formula	symmetry	theory	remark	result
arsenic trisulfide	R3c, rhombohedral	r²SCAN+rVV10	-	magnetic moment 0.00 μB/formula unit
SrZnBeN2	Fmmm, orthorhombic	r2SCAN	-	net moment 0.00 μB/formula unit
zinc-blende cadmium selenide	F-43m, cubic	r²SCAN+rVV10	-	net magnetic moment 0.00 μB/formula unit
Ti2Co3Sn2	R3m	r2SCAN	the magnetic order is undecided	total magnetic moment per formula unit 0.00 μB